Computed values

GaSb/Al$_{0.9375}$Ga$_{0.0625}$As$_{0.4375}$Sb$_{0.5625}$ heterostructure, coherently strained to (001)-oriented Al$_{0.9375}$Ga$_{0.0625}$As$_{0.4375}$Sb$_{0.5625}$ / HSE06 + SOC / CBO (Al$_{0.9375}$Ga$_{0.0625}$As$_{0.4375}$Sb$_{0.5625}$ − GaSb) -0.0105 eV / VBO (GaSb − Al$_{0.9375}$Ga$_{0.0625}$As$_{0.4375}$Sb$_{0.5625}$) 0.824 eV / calculated bandgap of GaSb 0.702 eV / calculated bandgap of Al$_{0.9375}$Ga$_{0.0625}$As$_{0.4375}$Sb$_{0.5625}$ 1.52 eV
Hg$_{0.0625}$Mg$_{0.9375}$S$_{0.1875}$Te$_{0.8125}$/HgZnTe (Hg content 50%) heterostructure, coherently strained to (001)-oriented Hg$_{0.5}$Zn$_{0.5}$Te / HSE06 + SOC / CBO (Hg$_{0.5}$Zn$_{0.5}$Te − Hg$_{0.0625}$Mg$_{0.9375}$S$_{0.1875}$Te$_{0.8125}$) -1.084 eV / calculated bandgap of Hg$_{0.0625}$Mg$_{0.9375}$S$_{0.1875}$Te$_{0.8125}$ 2.761 eV / calculated bandgap of Hg$_{0.5}$Zn$_{0.5}$Te 0.709 eV
AlAs0.375Sb0.625/InAs on AlAs0.3125Sb0.6875(001) / HSE06 + SOC / CBO (InAs − AlAs$_{0.375}$Sb$_{0.625}$) -1.139 eV / VBO (AlAs$_{0.375}$Sb$_{0.625}$ − InAs) 0.001 eV / calculated bandgap of AlAs$_{0.375}$Sb$_{0.625}$ 1.450 eV / calculated bandgap of InAs 0.312 eV
In$_{0.1875}$Al$_{0.1875}$Ga$_{0.625}$P/Ge heterostructure, coherently strained to (110)-oriented Ge / HSE06 + SOC (remark: this method failed a lab check: barrier for electrons) / CBO (Ge − In$_{0.1875}$Al$_{0.1875}$Ga$_{0.625}$P) -0.309 eV
AlAsSb (Sb content 12.5%)/AlGaAs (Al content 87.5%) heterostructure, coherently strained to (001)-oriented GaAs / HSE06 + SOC / CBO (Al$_{0.875}$Ga$_{0.125}$As − AlAs$_{0.875}$Sb$_{0.125}$) 0.117 eV / VBO (AlAs$_{0.875}$Sb$_{0.125}$ − Al$_{0.875}$Ga$_{0.125}$As) 0.224 eV / calculated bandgap of AlAs$_{0.875}$Sb$_{0.125}$ 1.624 eV / calculated bandgap of Al$_{0.875}$Ga$_{0.125}$As 1.965 eV
AlAs/GaAsSb (Sb content 12.5%) heterostructure, coherently strained to (110)-oriented GaAs / HSE06 + SOC / CBO (GaAs$_{0.875}$Sb$_{0.125}$ − AlAs) -0.087 eV / VBO (AlAs − GaAs$_{0.875}$Sb$_{0.125}$) -0.808 eV / calculated bandgap of AlAs 1.969 eV / calculated bandgap of GaAs$_{0.875}$Sb$_{0.125}$ 1.073 eV
AlSb/InAlAs (In content 68.75%) heterostructure, coherently strained to (001)-oriented In$_{0.6875}$Al$_{0.3125}$As / HSE06 + SOC / CBO (In$_{0.6875}$Al$_{0.3125}$As − AlSb) -0.763 eV / VBO (AlSb − In$_{0.6875}$Al$_{0.3125}$As) 0.542 eV / calculated bandgap of AlSb 1.202 eV / calculated bandgap of In$_{0.6875}$Al$_{0.3125}$As 0.980 eV
HgMgS (Hg content 68.75%)/ZnSSe (Se content 81.25%) heterostructure, coherently strained to (001)-oriented GaAs / HSE06 + SOC / CBO (ZnS$_{0.1875}$Se$_{0.8125}$ − Hg$_{0.6875}$Mg$_{0.3125}$S) 1.26 eV / VBO (Hg$_{0.6875}$Mg$_{0.3125}$S − ZnS$_{0.1875}$Se$_{0.8125}$) -0.153 eV / calculated bandgap of Hg$_{0.6875}$Mg$_{0.3125}$S 1.29 eV / calculated bandgap of ZnS$_{0.1875}$Se$_{0.8125}$ 2.40 eV
CdS/MgSe on InP(001) / HSE06 + SOC / CBO (MgSe − CdS) 1.232 eV / VBO (CdS − MgSe) 0.200 eV / calculated bandgap of CdS 2.092 eV / calculated bandgap of MgSe 3.524 eV
β-Al$_{1.5}$In$_{0.25}$Ga$_{0.25}$O$_3$/β-AlIn$_{0.5}$Ga$_{0.5}$O$_3$ heterostructure, coherently strained to (010)-oriented β-AlIn$_{0.5}$Ga$_{0.5}$O$_3$ / a dielectric-dependent hybrid + SOC / CBO (β-AlIn$_{0.5}$Ga$_{0.5}$O$_3$ − β-Al$_{1.5}$In$_{0.25}$Ga$_{0.25}$O$_3$) -0.833 eV / calculated bandgap of β-Al$_{1.5}$In$_{0.25}$Ga$_{0.25}$O$_3$ 6.078 eV / calculated bandgap of β-AlIn$_{0.5}$Ga$_{0.5}$O$_3$ 5.136 eV
InAlAs (In content 81.25%)/InAsP (P content 37.5%) heterostructure, coherently strained to (001)-oriented InAs / HSE06 + SOC / CBO (InAs$_{0.625}$P$_{0.375}$ − In$_{0.8125}$Al$_{0.1875}$As) -0.070 eV / VBO (In$_{0.8125}$Al$_{0.1875}$As − InAs$_{0.625}$P$_{0.375}$) 0.038 eV / calculated bandgap of In$_{0.8125}$Al$_{0.1875}$As 0.589 eV / calculated bandgap of InAs$_{0.625}$P$_{0.375}$ 0.558 eV
GaN/AlGaN (Al content 31.25%) heterostructure, coherently strained to (10−10)-oriented GaN / HSE06 + SOC / CBO (Al$_{0.3125}$Ga$_{0.6875}$N − GaN) 0.292 eV / calculated bandgap of GaN 3.222 eV / calculated bandgap of Al$_{0.3125}$Ga$_{0.6875}$N 3.695 eV
AlGaSb (Al content 62.5%)/AlAsSb (Sb content 87.5%) heterostructure, coherently strained to (001)-oriented Al$_{0.8125}$Ga$_{0.1875}$Sb / HSE06 + SOC / CBO (AlAs$_{0.125}$Sb$_{0.875}$ − Al$_{0.625}$Ga$_{0.375}$Sb) -0.0561 eV / VBO (Al$_{0.625}$Ga$_{0.375}$Sb − AlAs$_{0.125}$Sb$_{0.875}$) 0.195 eV / calculated bandgap of Al$_{0.625}$Ga$_{0.375}$Sb 1.30 eV / calculated bandgap of AlAs$_{0.125}$Sb$_{0.875}$ 1.44 eV
PbSnO$_3$/BiSc$_{0.25}$In$_{0.75}$O$_3$ heterostructure, coherently strained to (001)-oriented PbSnO$_3$ / a dielectric-dependent hybrid + SOC (remark: this method failed a lab check: barrier for electrons) / CBO (BiSc$_{0.25}$In$_{0.75}$O$_3$ − PbSnO$_3$) 0.670 eV
Si0.84375Ge0.15625/Si0.90625Ge0.09375 on Ge(110) / HSE06 + SOC / CBO (Si$_{0.90625}$Ge$_{0.09375}$ − Si$_{0.84375}$Ge$_{0.15625}$) -0.0434 eV / VBO (Si$_{0.84375}$Ge$_{0.15625}$ − Si$_{0.90625}$Ge$_{0.09375}$) 0.0243 eV / calculated bandgap of Si$_{0.84375}$Ge$_{0.15625}$ 0.830 eV / calculated bandgap of Si$_{0.90625}$Ge$_{0.09375}$ 0.811 eV
InAlP (In content 68.75%)/InPSb (Sb content 31.25%) heterostructure, coherently strained to (001)-oriented InAs$_{0.125}$P$_{0.875}$ / HSE06 + SOC / CBO (InP$_{0.6875}$Sb$_{0.3125}$ − In$_{0.6875}$Al$_{0.3125}$P) -0.450 eV / VBO (In$_{0.6875}$Al$_{0.3125}$P − InP$_{0.6875}$Sb$_{0.3125}$) -0.746 eV / calculated bandgap of In$_{0.6875}$Al$_{0.3125}$P 1.780 eV
β-Al0.25In0.25Ga1.5O3/β-Al0.75Ga1.25O3 on β-Ga2O3(001) / a dielectric-dependent hybrid + SOC / CBO (β-Al$_{0.75}$Ga$_{1.25}$O$_3$ − β-Al$_{0.25}$In$_{0.25}$Ga$_{1.5}$O$_3$) 0.641 eV / calculated bandgap of β-Al$_{0.25}$In$_{0.25}$Ga$_{1.5}$O$_3$ 5.036 eV / calculated bandgap of β-Al$_{0.75}$Ga$_{1.25}$O$_3$ 5.714 eV
AlGaN (Al content 62.5%)/GaN heterostructure, coherently strained to (10−10)-oriented GaN / HSE06 + SOC / CBO (GaN − Al$_{0.625}$Ga$_{0.375}$N) -0.621 eV / calculated bandgap of Al$_{0.625}$Ga$_{0.375}$N 4.294 eV / calculated bandgap of GaN 3.222 eV
GaAsSb (Sb content 68.75%)/InAlAs (In content 56.25%) heterostructure, coherently strained to (110)-oriented InP / HSE06 + SOC / CBO (In$_{0.5625}$Al$_{0.4375}$As − GaAs$_{0.3125}$Sb$_{0.6875}$) -0.205 eV / VBO (GaAs$_{0.3125}$Sb$_{0.6875}$ − In$_{0.5625}$Al$_{0.4375}$As) 0.811 eV / calculated bandgap of GaAs$_{0.3125}$Sb$_{0.6875}$ 0.693 eV / calculated bandgap of In$_{0.5625}$Al$_{0.4375}$As 1.299 eV
Mg0.125Zn0.875O/Mg0.25Cd0.125Zn0.625O on GaN(10−10) / HSE06 + SOC / CBO (Mg$_{0.25}$Cd$_{0.125}$Zn$_{0.625}$O − Mg$_{0.125}$Zn$_{0.875}$O) -0.147 eV / calculated bandgap of Mg$_{0.125}$Zn$_{0.875}$O 2.74 eV / calculated bandgap of Mg$_{0.25}$Cd$_{0.125}$Zn$_{0.625}$O 2.71 eV
InGaP (In content 50%)/GaAs heterostructure, coherently strained to (110)-oriented GaAs / HSE06 + SOC / CBO (GaAs − In$_{0.5}$Ga$_{0.5}$P) -0.180 eV / VBO (In$_{0.5}$Ga$_{0.5}$P − GaAs) -0.461 eV / calculated bandgap of In$_{0.5}$Ga$_{0.5}$P 1.945 eV / calculated bandgap of GaAs 1.304 eV; vs observed: the interface of GaAs with Ga0.5In0.5P: conduction band offset 108 meV (Ga0.5In0.5P's edge is the higher, composition x about 0.5, internal photoemission), valence band offset 0.3 eV (GaAs's edge is the higher)
InGaAs (In content 93.75%)/GaAsSb (Sb content 81.25%) heterostructure, coherently strained to (001)-oriented AlAs$_{0.375}$Sb$_{0.625}$ / HSE06 + SOC / CBO (GaAs$_{0.1875}$Sb$_{0.8125}$ − In$_{0.9375}$Ga$_{0.0625}$As) 0.752 eV / VBO (In$_{0.9375}$Ga$_{0.0625}$As − GaAs$_{0.1875}$Sb$_{0.8125}$) -0.507 eV / calculated bandgap of In$_{0.9375}$Ga$_{0.0625}$As 0.334 eV / calculated bandgap of GaAs$_{0.1875}$Sb$_{0.8125}$ 0.578 eV
AlAs/Ge on GaAs(110) / HSE06 + SOC (remark: this method failed a lab check: barrier for electrons) / CBO (Ge − AlAs) 0.000 eV; vs observed: the interface of Ge with AlAs: conduction band offset 0.55 eV (AlAs's edge is the higher, 300 K)
Cd$_{0.5}$Mg$_{0.5}$S$_{0.625}$Se$_{0.375}$/InP heterostructure, coherently strained to (110)-oriented InP / HSE06 + SOC (remark: this method failed a lab check: barrier for electrons) / CBO (InP − Cd$_{0.5}$Mg$_{0.5}$S$_{0.625}$Se$_{0.375}$) -0.185 eV